Simulation summary

## K4Mg2Si4TiZr (P-42m)
r2SCAN meta-GGA results
net magnetic moment μ: 0.0 μB per atom

## epsilon-Ag2O11V4
HSE06 hybrid DFT results
net magnetic moment μ: 0.0 μB per atom